First-principles data

## As4 La2 Rh3 V1 (space group P-4m2, no. 115)
r2SCAN results
volume of the conventional unit cell: 189.5 Å³
number of formula units Z: 1

## Ag6 F10 Mg3 (space group Cmmm, no. 65)
r2SCAN results
volume of the conventional unit cell (Z = 2): 514.5 Å³

## Ni1 Se4 Ta2 (space group P-3m1, no. 164)
r2SCAN+rVV10 results
volume of the conventional unit cell: 132.7 Å³
number of formula units Z: 1

## Br1 Cl9 I2 Li12 (space group C2/m, no. 12)
PBE+D3(BJ) results
volume of the conventional unit cell (Z = 2): 858.5 Å³

## Al1 Hf2 Pt2 Sb1 (space group I-42d, no. 122)
r2SCAN results
volume of the conventional unit cell (24 atoms): 492.1 Å³

## Se (space group R-3m, no. 166)
vdW-DF3-opt1 results
volume of the conventional unit cell (hexagonal axes, 6 atoms): 151.0 Å³

## B4 Sc1 W1 (space group Immm, no. 71)
r2SCAN results
volume of the conventional unit cell (12 atoms): 108.7 Å³

## CaWO4 (space group I41/a)
BEEF-vdW results
volume of the conventional unit cell (24 atoms): 330.5 Å³

## Mg1 O4 Zn3 (space group Pm-3m, no. 221)
r2SCAN results
volume of the conventional unit cell (8 atoms): 76.98 Å³
volume per atom: 9.622 Å³

## Ca3 Si4 (space group P6_3/m, no. 176)
r2SCAN results
volume of the conventional unit cell: 937.9 Å³
number of atoms in the cell: 42

## SrMg5 (space group P6/mmm)
PBEsol results
volume of the conventional unit cell (Z = 1): 162.5 Å³

## Ni9 Ti1 Zn2 (space group P4/mmm, no. 123)
r2SCAN results
volume of the conventional unit cell: 133.7 Å³
number of atoms in the cell: 12

## B1 Re3 (space group Cmcm, no. 63)
r2SCAN results
volume of the conventional unit cell (16 atoms): 196.8 Å³

## tetradymite-type Sb2Te2Se
r2SCAN+rVV10 results
volume of the conventional unit cell (hexagonal axes, 15 atoms): 465.8 Å³

## Cd1 Cl2 P4 Si4 (space group P-3m1, no. 164)
r2SCAN+rVV10 results
volume of the conventional unit cell (Z = 1): 236.5 Å³

## Al1 La1 O6 Y2 (space group R3, no. 146)
SevenNet-0 (machine-learned potential) results
volume of the conventional unit cell (hexagonal axes): 417.4 Å³
number of formula units Z: 3
volume per atom: 13.91 Å³